When MnGa2S4 (I-42m) is calculated with r2SCAN meta-GGA, the bulk elastic modulus is 47 GPa.
We ran r2SCAN meta-GGA on hexagonal Na3B4C4 (P-6m2, no. 187) and found that its bulk elastic modulus is 130 GPa.
When orthorhombic Ta8MoGa2Sn (Cccm, no. 66) is calculated with r2SCAN meta-GGA, the bulk elastic modulus is 194 GPa.
When tetragonal Pd2Pt2NiCu3 (P4/mmm, no. 123) ((2+2) SL) is calculated with DFT (PBEsol), the bulk elastic modulus is 211 GPa.
We ran r2SCAN meta-GGA on orthorhombic ZrPd2Pt (Cmcm, no. 63) and found that its bulk elastic modulus is 202 GPa.
We ran RPBE on scheelite lithium gadolinium tetrafluoride and found that its bulk elastic modulus is 66 GPa. Experimentally, it has a bulk modulus of 76 GPa (Birch-Murnaghan fit).
When orthorhombic Ca4Pd3Cu (Pmm2, no. 25) is calculated with r2SCAN meta-GGA, the bulk elastic modulus is 50 GPa.
We ran DFT (PBEsol) on hexagonal FrZnBi (P-6m2, no. 187) and found that its bulk elastic modulus is 22 GPa.
We ran r2SCAN meta-GGA on BaSr4Cu2N4 (P4/ncc) and found that its bulk elastic modulus is 56 GPa.
We ran r2SCAN meta-GGA on orthorhombic Ta5Au (Cmmm, no. 65) and found that its bulk elastic modulus is 208 GPa.
When tetragonal Zr8ZnC4 (I4/m, no. 87) is calculated with r2SCAN meta-GGA, the bulk elastic modulus is 124 GPa.
We ran r2SCAN meta-GGA on rhombohedral rubidium orthoborate (Rb3BO3) (R-3c, no. 167) and found that its bulk elastic modulus is 34 GPa.
We ran PET-OMat-S (machine-learned potential) on cubic Y3FeSn (Pm-3m, no. 221) and found that its bulk elastic modulus is 54 GPa.
We ran r2SCAN meta-GGA on Ni6CuGa5 (Cmmm) and found that its bulk elastic modulus is 177 GPa.
We ran r2SCAN meta-GGA on monoclinic AgAuNi10 (C2/m, no. 12) (remark: doubtful) and found that its bulk elastic modulus is 184 GPa.
We ran DFT (PBEsol) on monoclinic BaAgAuF6 (C2, no. 5) and found that its bulk elastic modulus is 37 GPa.